Calculated properties

At the r²SCAN level, monoclinic K2FeTiSe4 (#13) shows a unit cell volume of 386.4 Å³ and a number of atoms in the cell of 16.

According to PET-OMat-S (machine-learned potential), perovskite strontium ferrate(IV) has a unit-cell volume of 59.46 Å³ and a number of formula units Z of 1.